{"formula": "ZrSiO4", "sg": "I41/amd", "case": "at 600 K", "xc": "DFT (r2SCAN)", "lattice contribution to the thermal conductivity parallel to a [W/m·K]": 9.7, "LTC along the b-axis [W/m·K]": 9.7, "κ_lat (c axis) [W/m·K]": 12}
{"formula": "orthorhombic Ba2CaBi2", "sg": "Cmc21", "case": "T = 600 K", "xc": "r²SCAN+rVV10", "lattice heat conductivity [W/m·K]": 0.54, "isotopically pure lattice thermal conductivity [W/m·K]": 0.54, "lattice thermal conductivity of a polycrystal with 100 nm grains [W/m·K]": 0.45, "lattice thermal diffusivity [mm²/s]": 0.57, "constant-volume heat capacity [MJ/(m³ K)]": 0.95, "anharmonic linewidth/frequency (heat-capacity-weighted, %)": 3.7}
{"formula": "trigonal Sr3Al2MoO9", "sg": "P-3m1", "case": "T = 300 K", "xc": "DFT (r2SCAN)", "lattice heat conductivity [W/m·K]": 8.3, "isotopically pure lattice thermal conductivity [W/m·K]": 8.3, "lattice thermal conductivity of a polycrystal with 100 nm grains [W/m·K]": 6.3, "lattice thermal diffusivity [mm²/s]": 3.0, "constant-volume heat capacity [MJ/(m³ K)]": 2.79, "anharmonic linewidth/frequency (heat-capacity-weighted, %)": 1.9}